First-principles data

Cd3Zn2Te3Se2 in Cm, No. 8 / r²SCAN+D3(BJ)-ATM / cell volume V (20 atoms) 586.9 Å³ / volume per atom 29.35 Å³
NaLiTe2 in P63/mmc, No. 194 / DFT (r2SCAN) / cell volume V 229.7 Å³ / number of formula units Z 2
Mn2B in Fddd, No. 70 / MACE-MPA-0 (machine-learned potential) / cell volume V (Z = 16) 425.1 Å³
Te3O7 in C2, No. 5 / DFT (r2SCAN) / cell volume V 311.4 Å³ / number of formula units Z 2
Hg2SiTe4 in I-4 / r²SCAN+rVV10 / cell volume V (14 atoms) 448.7 Å³
Ti2PdZn in P4/mmm, No. 123 / DFT (PBEsol) / cell volume V (4 atoms) 60.45 Å³
Rh2S3 in Pbcn / DFT (r2SCAN) / cell volume V (20 atoms) 315.0 Å³
ZnMnO3 in R-3 / hybrid DFT (HSE06) / cell volume V (hexagonal axes, Z = 6) 292.5 Å³
KNa2HgF8 in P2/m, No. 10 / DFT (r2SCAN) / cell volume V 187.4 Å³ / number of formula units Z 1 / volume per atom 15.62 Å³
SrTiO3 in R3m, No. 160 / WC / cell volume V (hexagonal axes) 177.8 Å³ / number of atoms in the cell 15
SnTe in R-3m, No. 166 / r²SCAN+rVV10 / cell volume V (hexagonal axes) 402.6 Å³ / number of atoms in the cell 12
Fe2AlSi2 in P-3m1, No. 164 / hybrid DFT (HSE06) / cell volume V (Z = 1) 59.94 Å³ / volume per atom 11.99 Å³
NbTi2RuN4 in P3m1, No. 156 / DFT (r2SCAN) / cell volume V (8 atoms) 80.51 Å³ / volume per atom 10.06 Å³
La2SbO2 in I4/mmm, No. 139 / DFT (r2SCAN) / cell volume V (10 atoms) 230.8 Å³ / volume per atom 23.08 Å³
La(SeO3)F in P21/c, No. 14 / DFT (r2SCAN) / cell volume V (Z = 12) 1094 Å³
Cs2In2As2O in C2/m / hybrid DFT (HSE06) / cell volume V (14 atoms) 424.6 Å³